DFT results

crystal, space group, case, theory, theoretical energy gap [eV]
LaCu2InO4, P-3m1, -, HISS+SOC, 2.5
ScTiP2, R-3m, external pressure of 20 GPa, HSE06 hybrid DFT, 0.0
CsSbO3, C2/m, -, PBE0, 4.3
Cr4Al11, P-1, under uniaxial strain of +1.2% in the [100] direction, TM, 0.0
KIn2F7, Immm, -, HSE06 hybrid DFT, 6.2
CaPt4Si12, Im-3, -, r2SCAN meta-GGA, 0.0
Lu6Ge4O17, P2/c, -, HSE06 hybrid DFT, 5.4
Lu4ZrAg5, P4/mmm, +3.6% shear deformation between [001] and [110], r2SCAN+SOC, 0.0
ordered Mg0.5Zn0.5S0.5Se0.5, P6_3mc, external pressure of 2 GPa, HSE06 hybrid DFT, 3.2
C5H4O4, Cmcm, -, HSE06 hybrid DFT, 6.2
FeCo2Pb, Fm-3m, -, r2SCAN meta-GGA, 0.0
ordered CrS1.5Se0.5, P3m1, -, LDA (VWN), 0.2
Zr2ZnGa, P4/mmm, -, HSE06 hybrid DFT, 0.0
KYMgS3, P2_1/m, -, HSE06 hybrid DFT, 3.8
InSb4F13, I-4, -, HSE06 hybrid DFT, 4.9
NaBiAg2Cl6, R3, at 6 GPa, GW (G₀W₀@HSE06), 5.0
cubic ScF3, -, -, r2SCAN0, 10.2
Mg2PdBi, P4/mmm, -, r2SCAN meta-GGA, 0.0
ordered Cd0.2Zn0.8O, Immm, -, DFT (PBEsol), 0.3
Ba2LuCu3O6, P4/mmm, -, HSE06 hybrid DFT, 2.4
(1 0 0) NiSnSb surface, Pmn2_1, film thickness 10.3 Å, mBEEF, 0.0
ordered AlGaS0.5Se2.5, P-3m1, -, r2SCAN+D3(BJ), 0.0
Ca3Mg2Sb4, C2/m, -, HSE06 hybrid DFT, 0.0
PtAlO4, I4_1md, -, r2SCAN meta-GGA, 0.0